Calculated properties

TiN on GaSb(110)
functional: r2SCAN with HSE06 band edges
remark: this method failed a lab check: a barrier's change between two contacts on one III–V crystal; this method failed a lab check: a barrier's change between two nitrides or other such compounds on Si or Ge
Ec − EF at the interface: 0.511 eV
EF − Ev at the interface: 0.0269 eV

triclinic AgSe (P-1)
functional: r2SCAN
volume: 23.3 Å³/atom

monoclinic HgAs2 (C2/m)
functional: HSE06
calculated bandgap: 0.00 eV

trigonal AgZnFeF6 (P-31c)
functional: r2SCAN+U
average Bader volume of Ag: 20.1 Å3
average Bader volume of Zn: 8.7 Å3
average Bader volume of Fe: 7.3 Å3
average Bader volume of F: 14.5 Å3

monoclinic Zr2VSe4 (C2/m)
functional: r2SCAN
C11: 125 GPa
C12: 38.0 GPa
C13: 45.2 GPa
C22: 131 GPa
C23: 44.8 GPa
C33: 123 GPa

monoclinic Cs2TlCu2Cl6 (C2/m)
functional: r2SCAN+U+rVV10
wavelength of the dip in reflectivity: 550 nm
reflectance at the local minimum of the reflection spectrum: 5 %

La3Mn4Sn4 (Immm)
functional: r2SCAN
EFG Vzz (Mn): -3.05 ×10²¹ V/m²
EFG asymmetry parameter η at the Mn site: 0.49
magnitude of e²qQ/h at the Mn site: 24.3 MHz
highest-frequency Mn NQR line: 6.99 MHz

rhombohedral Ag4GeP10 (R3m)
functional: r2SCAN
occupation n_3p per P atom: 3.5
centroid of the occupied P 3p PDOS (EF = 0): -4.52 eV

orthorhombic Ba5Sc6O14 (Cmc21)
functional: r2SCAN
mean Bader charge on barium atoms: 1.57 e
mean Bader charge on scandium atoms: 1.99 e
mean Bader charge on oxygen atoms: -1.41 e

orthorhombic Sc2Cu2Zn (Immm)
functional: r2SCAN
unscreened Drude plasma energy: 4.13 eV
minimum unscreened plasma energy over polarizations: 3.91 eV
lowest plasmon frequency: 13.19 eV
−Re(ε)/Im(ε) at a wavelength of 633 nm: 0.78
αs (opaque sample): 35 %
daylight transmission at 10 nm thickness: 38 %

KNbO3/KTaO3 on BaGeO3(001)
functional: a dielectric-dependent hybrid with spin–orbit coupling
barrier height for holes going from the first layer to the second layer: 0.205 eV
calculated Eg(first layer): 2.968 eV
calculated Eg(second layer): 3.846 eV

cubic Rb2PtCl6 (Fm-3m), Rb self-interstitial
functional: r2SCAN+rVV10 with HSE06 band edges
remark: further charges may be stable
zero-phonon line for hole capture in charge state 0: 2.33 eV
relaxation energy for hole capture in charge state 0: 0.70 eV
average vibrational quantum for hole capture by a center of charge 0: 31 meV
Huang–Rhys factor (lower bound) for hole capture in the 0 charge state: 22.9
classical nonradiative hole-trapping barrier (defect charge 0 before capture): 0.94 eV
luminescence peak if a centre of charge 0 captures a hole radiatively: 1.63 eV

triclinic C16H13N3 (P-1)
functional: r2SCAN+rVV10
C24: -0.7 GPa
C25: -0.6 GPa
C26: -3.5 GPa
C34: -3.6 GPa
C35: -7.5 GPa
C36: 0.1 GPa

orthorhombic Y2ScB6 (Pbam)
functional: r2SCAN
mean Bader charge on yttrium atoms: 1.66 e
mean Bader charge on scandium atoms: 1.51 e
mean Bader charge on boron atoms: -0.81 e

P63/mmc Zr2InN(10-10) on Pmn21 Ag3PS4(010)
functional: r2SCAN+rVV10
shortest interatomic distance across the interface: 2.49 angstrom
interfacial dipole energy: -1.34 eV

tetragonal Sr2AgAu4Sb3 (P-4m2)
functional: HSE06
calculated bandgap: 0.00 eV